When TaNbCS (Imm2) is calculated with DFT (PBEsol), the unit cell volume is 105.3 Å³ and the number of atoms in the cell is 8. We ran DFT (PBEsol) on CoCrO4 (Cmcm) (remark: doubtful) and found that its volume of the conventional unit cell (24 atoms) is 250.3 Å³. When B2 RuAl is calculated with AM05, the unit cell volume is 26.32 Å³ and the number of formula units Z is 1. We ran r2SCAN+rVV10 on triclinic C8H8OSe2 (P-1) and found that its volume of the conventional unit cell is 406.0 Å³, its number of formula units Z is 2 and its volume per atom is 10.69 Å³. We ran MACE-MPA-0 (machine-learned potential) on monoclinic CaMg2Hg3O6 (C2/m) and found that its volume of the conventional unit cell is 363.9 Å³ and its number of atoms in the cell is 24. We ran r2SCAN meta-GGA on ZnAgCu (P3m1) and found that its cell volume (Z = 1) is 43.01 Å³. We ran DFT (PBE) on orthorhombic PbMnF4 (Cmc21) and found that its conventional cell volume is 376.8 Å³, its number of atoms in the cell is 24 and its volume per atom is 15.70 Å³. When monoclinic Li3ZnScS4 (Pm) is calculated with r2SCAN meta-GGA, the conventional cell volume (18 atoms) is 325.6 Å³. When antiperovskite Ca3PbO is calculated with r2SCAN meta-GGA, the cell volume V (Z = 1) is 113.1 Å³ and the volume per atom is 22.63 Å³. When rhombohedral Ca2IrGa (R3m) is calculated with r2SCAN+rVV10, the cell volume (hexagonal axes) is 336.6 Å³, the number of atoms in the cell is 12 and the volume per atom is 28.05 Å³. We ran r2SCAN meta-GGA on monoclinic Fe2Pd5Pt5 (C2/m) and found that its volume of the conventional unit cell (24 atoms) is 353.3 Å³. We ran r2SCAN+rVV10 on C9H14N3O10S3Sm (P-1) and found that its unit-cell volume (80 atoms) is 817.6 Å³ and its volume per atom is 10.22 Å³. We ran DFT (PBEsol) on tetragonal Zr2Pd2InSb (I-42d) and found that its unit cell volume is 502.7 Å³ and its number of atoms in the cell is 24. When monoclinic Sr2Sb2O5 (C2/m) is calculated with AM05, the unit cell volume (18 atoms) is 322.9 Å³. We ran HSE06+D3 on fluorite-type SrCl2 (Fm-3m) and found that its unit-cell volume is 338.8 Å³ and its number of atoms in the cell is 12. We ran DFT (PBEsol) on tetragonal Ba2Pb2As2O (I4/mmm) and found that its unit cell volume (14 atoms) is 395.9 Å³.